Ti4O7 (space group P1)
functional: r2SCAN+U
vibrational free energy (50 K): 70 meV/atom
vibrational free energy (100 K): 69 meV/atom
vibrational free energy (200 K): 63 meV/atom
vibrational free energy (298 K): 50 meV/atom
vibrational free energy (600 K): -26 meV/atom
vibrational free energy (1000 K): -182 meV/atom

Ti6Ga2O (space group Fm-3m)
functional: r²SCAN
vibrational free energy (50 K): 44 meV/atom
vibrational free energy (100 K): 42 meV/atom
vibrational free energy (200 K): 30 meV/atom
vibrational free energy (298 K): 8 meV/atom
vibrational free energy (600 K): -99 meV/atom
vibrational free energy (1000 K): -300 meV/atom

rock-salt ZrC (space group Fm-3m)
functional: r²SCAN
vibrational free energy (50 K): 69 meV/atom
vibrational free energy (100 K): 68 meV/atom
vibrational free energy (200 K): 62 meV/atom
vibrational free energy (298 K): 48 meV/atom
vibrational free energy (600 K): -30 meV/atom
vibrational free energy (1000 K): -189 meV/atom

Ag2Cu2O3 (space group I41/amd)
functional: r²SCAN
vibrational free energy (50 K): 51 meV/atom
vibrational free energy (100 K): 48 meV/atom
vibrational free energy (200 K): 32 meV/atom
vibrational free energy (298 K): 8 meV/atom
vibrational free energy (600 K): -105 meV/atom
vibrational free energy (1000 K): -312 meV/atom

Mg2MnSnO6 (space group R3)
functional: r2SCAN+U
vibrational free energy (50 K): 75 meV/atom
vibrational free energy (100 K): 74 meV/atom
vibrational free energy (200 K): 69 meV/atom
vibrational free energy (298 K): 57 meV/atom
vibrational free energy (600 K): -14 meV/atom
vibrational free energy (1000 K): -163 meV/atom

Ag3F4 (space group P63/m)
functional: r²SCAN
vibrational free energy (50 K): 27 meV/atom
vibrational free energy (100 K): 20 meV/atom
vibrational free energy (200 K): -4 meV/atom
vibrational free energy (298 K): -40 meV/atom
vibrational free energy (600 K): -192 meV/atom
vibrational free energy (1000 K): -453 meV/atom

BaSr4Te5 (space group I4/mmm)
functional: r2SCAN+rVV10
vibrational free energy (50 K): 16 meV/atom
vibrational free energy (100 K): 8 meV/atom
vibrational free energy (200 K): -22 meV/atom
vibrational free energy (298 K): -65 meV/atom
vibrational free energy (600 K): -241 meV/atom
vibrational free energy (1000 K): -533 meV/atom

TaRu3 (space group P-6m2)
functional: r²SCAN
vibrational free energy (50 K): 30 meV/atom
vibrational free energy (100 K): 27 meV/atom
vibrational free energy (200 K): 8 meV/atom
vibrational free energy (298 K): -21 meV/atom
vibrational free energy (600 K): -155 meV/atom
vibrational free energy (1000 K): -392 meV/atom